DFT results

With WC, we obtain for hafnium tungsten titanium oxide (Hf2WTiO8) (No. 35) a net spin moment of 0.2 μB/atom. With r²SCAN+rVV10, we obtain for As3 Ga7 Ge1 S4 (No. 160) a net spin moment of 0.0 μB/atom. Calculations on BaEu4Ca (P4/mmm) with r2SCAN yield a net spin moment of 5.3 μB/atom. Calculations on Ga1 Rb1 S1 Se3 Zn2 (No. 15) with r2SCAN yield a net spin moment of 0.0 μB/atom. Calculations on Ge1 Sn3 Te4 (No. 160) with r2SCAN yield a net spin moment of 0.0 μB/atom. Calculations on Ba4YPu3O12 (Im-3m) with r2SCAN yield a net spin moment of 0.0 μB/atom. Calculations on cadmium nickel manganese oxide (CdNiMn2O6) (No. 146) with r²SCANh yield a net spin moment of 0.0 μB/atom. With MS-B86bl, we obtain for Mn2As (P4/nmm) a net spin moment of 1.7 μB/atom.